Computed values

Crystal  Symmetry  Case  experiment  Functional  Remark  Result
monoclinic Pd₃AgAu₄  #12  -  -  r²SCAN  -  electrons per atom (filled shells, Pd 4d) 9.5; band centre from the Fermi level (filled shells, Pd 4d) -1.99 eV; electrons per atom (filled shells, Ag 4d) 9.8; band centre from the Fermi level (filled shells, Ag 4d) -4.16 eV; electrons per atom (filled shells, Au 5d) 9.7; band centre from the Fermi level (filled shells, Au 5d) -4.12 eV
monoclinic Pd₈Al₂Te  #12  -  -  r²SCAN  -  states at the Fermi level 0.42 per eV per atom
scheelite-type lutetium orthovanadate  #88  neutral vanadium vacancy defect (Va_V), vanadium chemical potential at its upper limit  -  r²SCAN  -  unrelaxed formation energy 16.75 eV; change of net moment 1 μB
monoclinic K₃Pu₂ZrTe₆  #12  -  -  r2SCAN+rVV10  -  volume 35 Å³ per atom
triclinic K₂Au₂SnS₄  #2  lattice parameters and atomic positions from r2SCAN+rVV10  band gap = 2.75 eV (triclinic)  G0W0 from r2SCAN  -  theoretical band gap 3.2 eV
orthorhombic Zn₂InPN₄  #31  holes  -  r2SCAN with spin–orbit coupling  -  highest power factor over relaxation time (300 K) 11 ×10¹⁰ W/(m K² s); highest power factor over relaxation time (600 K) 23 ×10¹⁰ W/(m K² s); highest power factor over relaxation time (900 K) 32 ×10¹⁰ W/(m K² s)
tetragonal CuZnCoFeS₄  #115  -  -  r2SCAN+rVV10  -  largest atomic moment 2.91 μB; magnetisation 0.00 T; size of the spin polarisation at Fermi level 0.00 %; lead of parallel spins over the best other order -334 meV per magnetic atom
rhombohedral Ca₃Mn₂O₈  #166  -  -  HSE06  -  theoretical least direct gap 3.53 eV
orthorhombic HgZn₃Se₄  #31  -  -  r2SCAN and r2SCAN+rVV10  signs depend on the cell's orientation  ions' part of the Pockels coefficient (r33) -1.43 pm/V; ions' part of the Pockels coefficient (r13) 1.02 pm/V; ions' part of the Pockels coefficient (r51) 0.81 pm/V; ions' part of the Pockels coefficient (r23) 0.76 pm/V; ions' part of the Pockels coefficient (r42) 0.71 pm/V
orthorhombic IrPt₂Cu  #65  -  -  r²SCAN  -  volume 14 Å³ per atom
triclinic Ag₃AuHg₂O₈  #2  uniaxial [100] strain of +2%  -  HSE06  -  lattice constant a 6.103 Å; lattice constant b 5.957 Å; lattice constant c 6.549 Å; density 9.573 g/cm³; mean distance to the nearest neighbour 2.049 Å; shortest distance from Hg to its first shell of neighbours 2.454 Å
tetragonal AcRuSiH  #129  99Ru Mössbauer spectrum  -  r²SCAN  -  isomer shift against Ru metal (Ru) -0.31 mm/s; quadrupole coupling (Ru) 0.66 mm/s; field gradient Vzz (Ru) 8.58 ×10²¹ V/m²; field gradient's asymmetry (Ru) 0.00